Simulation summary

tetragonal CsBa2Mn2H11 (space group I4/mmm); HSE06; computed band gap in one spin channel: 4.73 eV
orthorhombic SrCuMn2Se4 (space group Cmcm); HSE06; computed band gap in one spin channel: 2.04 eV